CsAg₂Cl₃ in Immm, no. 71 by r2SCAN+rVV10 → unit-cell volume (12 atoms) 330.0 Å³
K₂NaNbO₄ in I4̄, no. 82 by MACE-MPA-0 (machine-learned potential) → unit-cell volume 321.1 Å³, number of formula units Z 2
Ti3GeO8 in C2/m by HSE → unit-cell volume 532.3 Å³, number of formula units Z 4
LiBaPuBr₆ in P3̄1c, no. 163 by r2SCAN+U → unit-cell volume (Z = 2) 640.6 Å³, volume per atom 35.59 Å³
Tb₆ThSe₈ in C2/m, no. 12 by r²SCAN → unit-cell volume (Z = 4) 1542 Å³, volume per atom 25.70 Å³
Zr4IrZn in I422 by r²SCAN → unit-cell volume (12 atoms) 238.3 Å³
rock-salt LaS in Fm-3m by SevenNet-0 (machine-learned potential) → unit-cell volume 203.0 Å³, number of formula units Z 4, volume per atom 25.37 Å³
W₂TeO₉ in Cm, no. 8 by PET-OMat-S (machine-learned potential) → unit-cell volume (48 atoms) 738.0 Å³, volume per atom 15.37 Å³